DFT results

Within r2SCAN+U, FeFrF3 in C2, no. 5 is found to have a magnetic moment per atom of 0.00 Bohr magnetons per atom.
CaZn2P2 in P-3m1 was studied in HSE06+D3, where its magnetic moment per atom equals 0.00 Bohr magnetons per atom.
AuNaF2 in R-3m, no. 166 was studied in HSE06 hybrid DFT, where its magnetic moment per atom equals 0.00 Bohr magnetons per atom.
Within HSE06 hybrid DFT, ThPtBa2O6 in Fm-3m, no. 225 is found to have a magnetic moment per atom of 0.00 Bohr magnetons per atom.
Within r2SCAN meta-GGA, TaBa2TlO6 in R-3, no. 148 is found to have a magnetic moment per atom of 0.00 Bohr magnetons per atom.
Within HSEsol, YTlP2Se6 in P21, no. 4 is found to have a magnetic moment per atom of 0.00 Bohr magnetons per atom.
Within r2SCAN meta-GGA, FeNaS2 in P1, no. 1 is found to have a magnetic moment per atom of 0.00 Bohr magnetons per atom.
CdI in P-3m1, no. 164 was studied in optB86b-vdW, where its magnetic moment per atom equals 0.00 Bohr magnetons per atom.
Within r2SCAN+rVV10, ScHgAsI2 in P3m1, no. 156 is found to have a magnetic moment per atom of 0.00 Bohr magnetons per atom.
elpasolite AlKCs2F6 was studied in r2SCAN meta-GGA, where its magnetic moment per atom equals 0.00 Bohr magnetons per atom.
TlTiWO5F in Ima2 was studied in r2SCAN meta-GGA, where its magnetic moment per atom equals 0.00 Bohr magnetons per atom.
OsMnF6 in R-3, no. 148 was studied in r2SCAN+U, where its magnetic moment per atom equals 0.38 Bohr magnetons per atom.
Within r2SCAN meta-GGA, Be5Fe in P-3m1, no. 164 is found to have a magnetic moment per atom of 0.36 Bohr magnetons per atom.
Within r2SCAN meta-GGA, YRhB4 in Cmmm is found to have a magnetic moment per atom of 0.00 Bohr magnetons per atom.
P2O3S2 in Ccc2, no. 37 was studied in r2SCAN+rVV10, where its magnetic moment per atom equals 0.00 Bohr magnetons per atom.
InAc in Pm-3m, no. 221 was studied in r2SCAN meta-GGA, where its magnetic moment per atom equals 0.00 Bohr magnetons per atom.